Simulation summary

* Ni2BiAs in Pbcm: DFT (r2SCAN) unsigned quadrupole coupling constant (QCC) of As 19.1 MHz, frequency of the uppermost As NQR line 10.5 MHz
* CaNiBN in P4/nmm: DFT (r2SCAN) unsigned quadrupole coupling constant (QCC) of Ni 16.2 MHz, frequency of the uppermost Ni NQR line 8.10 MHz, Vzz(B) -2.18 ×10²¹ V/m², asymmetry parameter η of the B EFG tensor 0.00, unsigned quadrupole coupling constant (QCC) of B 2.14 MHz, frequency of the uppermost B NQR line 1.07 MHz
* Y4AsS2 in C2/m: DFT (r2SCAN) unsigned quadrupole coupling constant (QCC) of S 2.14 MHz, frequency of the uppermost S NQR line 1.07 MHz
* SrCu4Ga2 in I4/mcm: DFT (r2SCAN) unsigned quadrupole coupling constant (QCC) of Cu 13.8 MHz, frequency of the uppermost Cu NQR line 6.96 MHz, Vzz(Ga) -5.53 ×10²¹ V/m², asymmetry parameter η of the Ga EFG tensor 0.51, unsigned quadrupole coupling constant (QCC) of Ga 22.9 MHz, frequency of the uppermost Ga NQR line 11.9 MHz
* RbTl2InCl4 in P2/m: r²SCAN+rVV10 unsigned quadrupole coupling constant (QCC) of In 4.57 MHz, frequency of the uppermost In NQR line 0.746 MHz